Simulation summary

DFT-HSE06 predicts that Zr2SiC (P63/mmc) has a conventional cell volume (8 atoms) of 128.0 Å³.
SevenNet-l3i5 (machine-learned potential) gives Hf2ZrNbO8 (Amm2) a conventional cell volume (24 atoms) of 273.4 Å³ and a volume per atom of 11.39 Å³.
DFT-r2SCAN gives La2Cu7Al3 (P2/m) a conventional cell volume of 198.1 Å³ and a number of atoms in the cell of 12.
vdW-DF-cx gives PdTlRbI4 (P4/mmm) a conventional cell volume (Z = 2) of 580.2 Å³.